First-principles data

Compound	Space group	Method	Result
PbCdAs2O7	P-1	r2SCAN meta-GGA	n(As 4s) per atom summed over filled states 0.5; VBM-referenced center of mass of the occupied As 4s partial DOS -8.61 eV; n(As 4p) per atom summed over filled states 1.2; VBM-referenced center of mass of the occupied As 4p partial DOS -4.77 eV; n(O 2p) per atom summed over filled states 5.0; VBM-referenced center of mass of the occupied O 2p partial DOS -2.50 eV
KLiInF5	C2/c	r2SCAN meta-GGA	n(F 2p) per atom summed over filled states 5.7; VBM-referenced center of mass of the occupied F 2p partial DOS -0.94 eV
LaPd2Al8	C2/m	r2SCAN meta-GGA	n(Al 3p) per atom summed over filled states 2.1; mean energy of the filled aluminum 3p states measured from the Fermi level -3.67 eV
CaLaO2I	P2_1/m	r2SCAN+rVV10	n(I 5p) per atom summed over filled states 5.5; VBM-referenced center of mass of the occupied I 5p partial DOS -1.49 eV
C6H4ClN3	Fdd2	r2SCAN+rVV10	n(C 2p) per atom summed over filled states 2.8; VBM-referenced center of mass of the occupied C 2p partial DOS -4.69 eV; n(H 1s) per atom summed over filled states 0.7; VBM-referenced center of mass of the occupied H 1s partial DOS -5.64 eV; n(N 2p) per atom summed over filled states 3.1; VBM-referenced center of mass of the occupied N 2p partial DOS -4.74 eV
Li2NpPuF8	I-4	r2SCAN+U	n(Pu 5f) per atom summed over filled states 5.2; VBM-referenced center of mass of the occupied Pu 5f partial DOS -1.00 eV; n(F 2p) per atom summed over filled states 5.6; VBM-referenced center of mass of the occupied F 2p partial DOS -5.81 eV
C2H12Cl2N8O10Sr	P-1	r2SCAN+rVV10	n(H 1s) per atom summed over filled states 0.5; VBM-referenced center of mass of the occupied H 1s partial DOS -6.91 eV; n(Cl 3p) per atom summed over filled states 1.4; VBM-referenced center of mass of the occupied Cl 3p partial DOS -7.98 eV
DySBr	Pmmn	r2SCAN+rVV10	n(Dy 5d) per atom summed over filled states 1.8; n(S 3p) per atom summed over filled states 4.7; VBM-referenced center of mass of the occupied S 3p partial DOS -1.54 eV; n(Br 4p) per atom summed over filled states 5.4; VBM-referenced center of mass of the occupied Br 4p partial DOS -1.77 eV
CsCeSnSe3	P2_1/m	r2SCAN+rVV10	n(Cs 5p) per atom summed over filled states 6.0; VBM-referenced center of mass of the occupied Cs 5p partial DOS -9.46 eV; n(Ce 5d) per atom summed over filled states 1.7; n(Ce 4f) per atom summed over filled states 1.2; VBM-referenced center of mass of the occupied Ce 4f partial DOS -0.27 eV; n(Sn 5s) per atom summed over filled states 1.6
FeGe2F6	C2/c	r2SCAN+U+rVV10	n(F 2p) per atom summed over filled states 5.6; VBM-referenced center of mass of the occupied F 2p partial DOS -5.50 eV
SrSc2Se4	Pnma	r2SCAN+rVV10	n(Sc 3d) per atom summed over filled states 1.6; n(Se 4p) per atom summed over filled states 4.9; VBM-referenced center of mass of the occupied Se 4p partial DOS -2.28 eV
Ba2YbReO6	Fm-3m	r2SCAN meta-GGA	n(Re 5d) per atom summed over filled states 4.2; mean energy of the filled rhenium 5d states measured from the Fermi level -5.34 eV; n(O 2p) per atom summed over filled states 5.0; mean energy of the filled oxygen 2p states measured from the Fermi level -4.52 eV
TiV2Fe3	P4/mmm	r2SCAN meta-GGA	n(Ti 3d) per atom summed over filled states 2.9; mean energy of the filled titanium 3d states measured from the Fermi level -2.10 eV; n(V 3d) per atom summed over filled states 3.9; mean energy of the filled vanadium 3d states measured from the Fermi level -2.41 eV; n(Fe 3d) per atom summed over filled states 6.8; mean energy of the filled iron 3d states measured from the Fermi level -2.78 eV
YScNi10	Pmmm	r2SCAN meta-GGA	n(Y 4d) per atom summed over filled states 2.3; mean energy of the filled yttrium 4d states measured from the Fermi level -2.84 eV; n(Sc 3d) per atom summed over filled states 1.8; mean energy of the filled scandium 3d states measured from the Fermi level -2.50 eV; n(Ni 3d) per atom summed over filled states 8.8; mean energy of the filled nickel 3d states measured from the Fermi level -2.04 eV
Sc3Pd2Al7	R-3m	r2SCAN meta-GGA	n(Sc 3d) per atom summed over filled states 1.8; mean energy of the filled scandium 3d states measured from the Fermi level -1.49 eV; n(Pd 4d) per atom summed over filled states 9.4; mean energy of the filled palladium 4d states measured from the Fermi level -3.91 eV; n(Al 3p) per atom summed over filled states 2.4; mean energy of the filled aluminum 3p states measured from the Fermi level -3.42 eV
La2MgPd4As3	P-4m2	r2SCAN meta-GGA	n(As 4s) per atom summed over filled states 1.6; mean energy of the filled arsenic 4s states measured from the Fermi level -11.56 eV; n(As 4p) per atom summed over filled states 3.7; mean energy of the filled arsenic 4p states measured from the Fermi level -3.62 eV